Crystal	Space group	System	Method	Remark	Result
zirconium triselenide (ZrSe₃)	P2₁/m	-	revPBE	of the electrons alone, at long wavelengths	index of refraction 2.65; birefringence δ 1.30
RbNaTiO3	C2/c	at 600 K	r2SCAN	-	lattice thermal conductivity along the a axis 1.7 W/m-K; LTC along the b-axis 1.5 W/m-K; lattice thermal conductivity along [001] 3.9 W/m-K
technetium tetrachloride (TcCl₄)	Pbca	T = 300 K	r²SCAN+rVV10	-	lattice thermal conductivity 0.97 W/m-K; monoisotopic lattice thermal conductivity 1.0 W/m-K; lattice thermal conductivity at a grain size of 100 nm 0.82 W/m-K; lattice thermal diffusivity αL 0.62 mm²/s; isochoric heat capacity per unit volume 1.56 MJ/(m³ K); mode-heat-capacity-weighted average anharmonic linewidth as a percentage of frequency 1.8
Ca₃RhGa₃Ge₂	P6̄2m	-	r2SCAN	-	interband contribution to ε2 at 0.5 eV 16; interband contribution to ε2 at 0.75 eV 9.1; interband contribution to ε2 at 1 eV 17; interband contribution to ε2 at 1.25 eV 24; interband contribution to ε2 at 1.5 eV 25; interband contribution to ε2 at 2 eV 20
Cu₂In₂Se₂TeS	P1	-	r2SCAN	doubtful: the gap is so narrow that the bands may be inverted	directionally averaged hole effective mass (harmonic mean) 0.343 m₀
C54 titanium disilicide	-	-	r2SCAN	-	reflectance dip wavelength 430 nm; reflectivity at the bottom of the spectral dip 45 %
Rh₂In₃	P3̄m1	-	r2SCAN	-	interband contribution to ε2 at 0.5 eV 52; interband contribution to ε2 at 0.75 eV 24; interband contribution to ε2 at 1 eV 9.7; interband contribution to ε2 at 1.25 eV 11; interband contribution to ε2 at 1.5 eV 15; interband contribution to ε2 at 2 eV 12
NaPuVBr₆	P3̄1c	-	r²SCAN+U	-	Vzz(Na) -0.087 ×10²¹ V/m²; EFG asymmetry (Na) 0.39; Na NQCC (absolute value) 0.218 MHz; highest zero-field quadrupole resonance frequency of the Na nuclei 0.112 MHz; Vzz(V) -0.28 ×10²¹ V/m²; EFG asymmetry (V) 0.46
C2H12F6N6Ti	C2/m	-	rVV10	without LO-TO splitting	maximum zone-center phonon frequency (no LO-TO splitting) 3450 cm⁻¹
boron subphosphide (B₆P)	R3̄m	-	r2SCAN	-	bandgap temperature coefficient dE_g/dT at 300 K -0.20 meV/K; zero-point renormalization of the band gap -174 meV; vibrational correction to the energy gap at 300 K including zero-point motion -198 meV; ΔEg (0 K → 300 K) -24 meV; directionally averaged high-frequency permittivity 7.30
chalcopyrite magnesium silicon nitride	-	-	r2SCAN	-	energy offset between the first and second valence bands 0.19 eV
Y₄RuCu₂In	R3̄m	-	r2SCAN	-	average volume per atom 22.0 A^3/atom
Ag₂ZnSnTe₄	I4̄	Al-on-Zn substitution (Al_Zn), optimal growth conditions for forming the defect	r²SCAN+rVV10 with HSE06 band edges	-	formation energy E_f of the defect with charge +1 for a Fermi level at the top of the valence band -0.06 eV; formation energy E_f of the defect with charge 0 for a Fermi level at the top of the valence band 0.81 eV
BeZn₃S₃Se	R3m	-	SevenNet-l3i5 (machine-learned potential)	-	stiffness matrix element C44 26.45 GPa; Hill-averaged Poisson ratio 0.317; longitudinal wave velocity of the polycrystalline aggregate 5.248 km s⁻¹; shear sound speed (polycrystalline) 2.718 km s⁻¹; Debye characteristic temperature from elastic data 335.9 K
Co4RhNi	P-6m2	-	HSE06	-	calculated Eg 0.00 eV
AgBi₃Se₆	P1̄	-	PBEsol	-	enthalpy of formation -0.20 eV atom⁻¹
Ag5PdAl9	R3	-	HSE12s+SOC	-	calculated Eg 0.00 eV
W₃Te₄Se₂	P6̄m2	-	r²SCAN+rVV10	-	enthalpy of formation -0.22 eV atom⁻¹
Cd₅Te₄S	Imm2	-	r²SCAN+rVV10	-	calculated density 5.66 g cm⁻³; decomposition energy (negative if stable) 17 meV per atom; energy of cohesion 2.53 eV atom⁻¹
Co₂PdSn₄Se₁₂	C2/m	-	r²SCAN+rVV10	-	Vzz(Co) 9.17 ×10²¹ V/m²; EFG asymmetry (Co) 0.26; Co NQCC (absolute value) 93.2 MHz; highest zero-field quadrupole resonance frequency of the Co nuclei 19.8 MHz
Ni₂Pd₁₃	P1̄	-	r2SCAN	-	elastic constant C44 48.2 GPa; elastic constant C55 66.4 GPa; elastic constant C66 56.0 GPa; elastic constant C14 -1.2 GPa; elastic constant C15 10.6 GPa; elastic constant C16 -20.6 GPa
AgAlSnS₄	C2	with the lattice vectors of AgAlGeS₄	HSE06	-	average distance from each atom to its closest neighbor 2.293 Å; average distance from the Sn site to its 4 nearest neighbors 2.399 Å
InAlP₂	P4̄m2	-	PBEsol+D3(BJ)-ATM+SOC	-	minimum optical phonon frequency ω_min at the Γ point (imaginary modes negative) 57.71 cm⁻¹
RbTl₂Rh₃F₁₂	R3̄m	-	r2SCAN	-	electron effective mass 3.80 m₀
Na₇Ca₂Pd	P4/nmm	-	r2SCAN	-	elastic shear modulus 6 GPa; E 15 GPa
TaMoS2Se2	P2/m	sheet, 2 layers	N12	-	density of states N(E) averaged over approximately EF ± 0.2 eV 0.544 states/eV per atom
Sr₃Mg₁₁	Immm	-	r2SCAN	-	density of states at the Fermi level 0.55 per eV per atom
TiSn3S6Te2	P3m1	-	PET-MAD-S 1.6 (machine-learned potential)	doubtful: it includes the strain energy of another functional's geometry	enthalpy of formation -0.61 eV atom⁻¹
CaYIr₂Ga	Imm2	-	PET-MAD-S 1.6 (machine-learned potential)	-	enthalpy of formation -0.80 eV atom⁻¹
Li₂BaSn	Pmmn	(101) facet	r2SCAN	-	surface energy per unit area 0.47 J/m²
CsFeMoO₅	P3₁21	-	r2SCAN	-	enthalpy of formation -2.02 eV atom⁻¹
Cd₃Al₂Se₆	R3	with the lattice vectors of Zn₃Al₂Se₆	PBEsol	-	calculated Eg 1.37 eV